With r²SCAN+rVV10, we obtain for La8InBi5 (space group I-4, No. 82) a single-crystal elastic constant C11 of 96.1 GPa, a single-crystal elastic constant C12 of 30.6 GPa, a single-crystal elastic constant C13 of 28.3 GPa, a single-crystal elastic constant C33 of 96.5 GPa, a single-crystal elastic constant C44 of 21.1 GPa and a single-crystal elastic constant C66 of 21.7 GPa.
Calculations on PdCrSbO6 (space group P4_2nm, No. 102) with r²SCAN+U and PBEsol+U yield a single-crystal elastic constant C11 of 258 GPa, a single-crystal elastic constant C12 of 224 GPa, a single-crystal elastic constant C13 of 153 GPa, a single-crystal elastic constant C33 of 480 GPa, a single-crystal elastic constant C44 of 117 GPa and a single-crystal elastic constant C66 of 221 GPa.
Calculations on Fe5Co6Ga (space group Immm, No. 71) with r2SCAN yield a single-crystal elastic constant C11 of 384 GPa, a single-crystal elastic constant C12 of 150 GPa, a single-crystal elastic constant C13 of 79.6 GPa, a single-crystal elastic constant C22 of 308 GPa, a single-crystal elastic constant C23 of 148 GPa and a single-crystal elastic constant C33 of 378 GPa.
Calculations on LaRhCu4 (space group Cmmm, No. 65) with r2SCAN yield a single-crystal elastic constant C11 of 184 GPa, a single-crystal elastic constant C12 of 105 GPa, a single-crystal elastic constant C13 of 81.9 GPa, a single-crystal elastic constant C22 of 187 GPa, a single-crystal elastic constant C23 of 90.1 GPa and a single-crystal elastic constant C33 of 234 GPa.
Calculations on C8H12CaN2O8 (space group P2_1/c, No. 14) with r²SCAN+rVV10 yield a single-crystal elastic constant C44 of 19.6 GPa, a single-crystal elastic constant C55 of 16.3 GPa, a single-crystal elastic constant C66 of 20.9 GPa, a single-crystal elastic constant C15 of 0.3 GPa, a single-crystal elastic constant C25 of 2.6 GPa and a single-crystal elastic constant C35 of 6.6 GPa.
With r2SCAN, we obtain for Ti4Sn2CO (space group P-3m1, No. 164) a single-crystal elastic constant C11 of 224 GPa, a single-crystal elastic constant C12 of 106 GPa, a single-crystal elastic constant C13 of 85.3 GPa, a single-crystal elastic constant C33 of 261 GPa, a single-crystal elastic constant C44 of 88.7 GPa and a single-crystal elastic constant C14 of 6.7 GPa.
With r2SCAN, we obtain for TaRuRhPt (space group Pmmm, No. 47) a single-crystal elastic constant C11 of 454 GPa, a single-crystal elastic constant C12 of 234 GPa, a single-crystal elastic constant C13 of 206 GPa, a single-crystal elastic constant C22 of 470 GPa, a single-crystal elastic constant C23 of 194 GPa and a single-crystal elastic constant C33 of 490 GPa.
With r²SCAN+U, we obtain for FeAl2SnO6 (space group P1) a single-crystal elastic constant C45 of -7.5 GPa, a single-crystal elastic constant C46 of -10.0 GPa and a single-crystal elastic constant C56 of 14.9 GPa.